SrLaBi2S6 (strontium lanthanum bismuth sulfide) [P2_1/c, monoclinic], (001) surface plane, top layer Bi (out of BiS), then S, S (out of BiS) and Sr / r²SCAN+rVV10 / vacuum work function 4.22 eV